Simulation summary

Task: estimate the linear response in r²SCAN result for ScNb4C4H (space group I4/m) (spin-orbit: if heavy).
Answer: electron-phonon coupling strength 0.81